Calculated properties

Formula  Space group  Case  Theory  Remark  Result  experimental value
Ti2NbN3  #71  -  DFT-r2SCAN  -  ρλ along the worst axis 9.31 ×10⁻¹⁶ Ω m²  -
Ag2MgScF7  #44  free carriers (electrons)  r²SCAN with spin–orbit coupling  -  (S²σ/τ)_max at T = 300 K 3.2 ×10¹⁰ W/(m K² s); (S²σ/τ)_max at T = 600 K 9.0 ×10¹⁰ W/(m K² s); (S²σ/τ)_max at T = 900 K 16 ×10¹⁰ W/(m K² s)  -
Y5Mg  P4/mmm  -  DFT-r2SCAN  -  calculated bandgap energy 0.0 eV  -
YWGe3  #194  XPS W 4f signal, reference: tungsten, in space group 229  DFT-r2SCAN  -  binding energy with respect to E_F 31.32 eV; core-level binding energy shift -0.08 eV; initial-state contribution to the core-level shift 0.27 eV; screening contribution to the core-level shift -0.35 eV  -
BrCl  #63  hole transport  r²SCAN with spin–orbit coupling  -  Seebeck coefficient at 900 K and a carrier concentration of 1e+18 cm⁻³ 790 uV/K; Seebeck coefficient at 900 K and a carrier concentration of 1e+19 cm⁻³ 592 uV/K; Seebeck coefficient at 900 K and a carrier concentration of 1e+20 cm⁻³ 395 uV/K; Seebeck coefficient at 900 K and a carrier concentration of 1e+21 cm⁻³ 207 uV/K  -
half-Heusler YAuSn  -  -  DFT-r2SCAN  -  ratio of bulk to shear moduli (K/G) 1.94; v_l 4.10 km/s; shear wave velocity 2.26 km/s; average speed of sound 2.52 km/s; Debye temperature (Θ_D) 257 K; minimum lattice thermal conductivity 0.56 W/(m·K)  -
scheelite ThGeO4 (001)  -  top layer 2 O, then ThGe  DFT-r2SCAN  -  change in distance of the outermost O atoms from the slab midplane on relaxation -0.07 Å  -
Ge  -  boron-silicon pair (B_Ge–Si_Ge)  DFT-r2SCAN  -  minimum energy found with respect to the nearest pair for charge -1 and defect–defect distance 4.01 Å 0.05 eV; minimum energy found with respect to the nearest pair for charge -1 and defect–defect distance 4.71 Å 0.02 eV; minimum energy found with respect to the nearest pair for charge -1 and defect–defect distance 5.68 Å 0.03 eV  -
post-perovskite MgGeO3  #63  hydrogen at an interstitial site (H_i), growth conditions most conducive to defect formation  r²SCAN with HSE06 band edges  further charges may be stable  energy of formation for net charge +1 with the electron chemical potential at the VBM -1.77 eV; energy of formation for net charge -1 with the electron chemical potential at the VBM 7.91 eV  -
Li3AgHg  #15  -  DFT-r2SCAN  -  ρλ along the worst axis 15.3 ×10⁻¹⁶ Ω m²  -
Pr2AlGe6  C2/m  -  DFT-r2SCAN  metallic, and in good metals electrons carry most of the heat  ratio of bulk to shear moduli (K/G) 1.72; v_l 4.66 km/s; shear wave velocity 2.67 km/s; average speed of sound 2.96 km/s; Debye temperature (Θ_D) 317 K; minimum lattice thermal conductivity 0.72 W/(m·K)  -
SbAs  #62  -  DFT-r2SCAN  -  density ρ 5.70 g cm⁻³; energy above the lowest-energy combination of other phases 1 meV per atom; E_coh per atom 2.71 eV per atom  SbAs (hexagonal, R-3m): density 6 g/cm³ (298 K)
K2Li2CeS4  #12  -  DFT-r2SCAN  -  nearest-neighbour Li–S distance 2.42 Å; nearest-neighbour Ce–S distance 2.73 Å; nearest-neighbour K–S distance 3.28 Å  -
Ca2YAl9  #166  -  DFT-r2SCAN  -  DOS(E_F) 0.46 per eV per atom  -
Cd4TeSe3  #160  T = 300 K  r²SCAN+rVV10  -  third-order force as a percentage of the second-order force for classical thermal displacements 24; percentage contribution of four-phonon processes to the scattering of heat-carrying phonons 33; percentage contribution of tunneling to thermal conductivity 4  -
Pb2CdI6  P-31m  -  r²SCAN+rVV10  -  nearest-neighbour Cd–I distance 3.02 Å; nearest-neighbour Pb–I distance 3.22 Å  -
ScNbSnC  #187  -  DFT-r2SCAN  -  abs. cross section per particle volume (small sphere in water, 400–700 nm) 15 μm²/μm³; abs. cross section per particle volume (small sphere in water, 700–1350 nm) 4.9 μm²/μm³  -
Ca2CuAlO5  Ima2  at 300 K  DFT-r2SCAN  -  third-order force as a percentage of the second-order force for classical thermal displacements 17; percentage contribution of four-phonon processes to the scattering of heat-carrying phonons 7; percentage contribution of tunneling to thermal conductivity 15  -
Zn3P2(101) grown on La2O2Te(101)  -  -  r²SCAN+rVV10  -  work of separation W_sep 0.981 J m⁻²; shortest nearest-neighbor distance across the interface 2.02 Å; dipole-induced potential shift at the interface 2.48 eV  -
C3H6N14O2  #2  -  r²SCAN+rVV10 shifted to the HSE06 gap  -  refractive index n for 589 nm light polarised at 39° to the c axis 1.59; n (λ = 589 nm, E at 34° to b) 1.89; 589 nm refractive index along an indicatrix axis inclined at 36° to a 1.98  -
HfNb6Sn6  #191  -  DFT-r2SCAN  -  cell volume per atom 21 Å³ per atom  -
SbAsO4  P21/c  -  DFT-r2SCAN  -  electron effective mass for density of states calculations 1.4 m_e; N_c at 300 K 4.4e+19 cm⁻³; spacing of the two lowest CBs 0.00 eV; effective mass of holes 2.0 m_e; valence-band density-of-states effective mass 2.8 m_e; N_v at 300 K 1.2e+20 cm⁻³  -
MoPd3  #59  -  SevenNet-0 (machine-learned potential)  -  G_VRH 38.37 GPa; Hill-averaged Young's modulus 107.8 GPa; isotropic Poisson ratio (VRH) 0.405; longitudinal wave speed c_L in a polycrystal 4.621 km/s; polycrystalline shear wave velocity 1.846 km/s; Debye temperature from elastic constants 250.7 K  -
monoclinic As2Se3  P21/c  As on Se's site, site 4e at 0.13 0.62 0.6  r²SCAN+rVV10 with HSE06 band edges  further charges may be stable  ε(+1/0) − E_v 0.75 eV; E_c − ε(+1/0) 1.25 eV; ε(0/−1) − E_v 0.96 eV; E_c − ε(0/−1) 1.04 eV  -